{"compound": "WZrGe2", "space_group": "Immm", "method": "DFT-PBE", "conventional cell volume (8 atoms) [Å³]": 140.9, "volume per atom [Å³]": 17.61}
{"compound": "DyMg4O10B3", "space_group": "Cm", "method": "r²SCAN+rVV10", "conventional cell volume [Å³]": 360.0, "number of formula units Z": 2}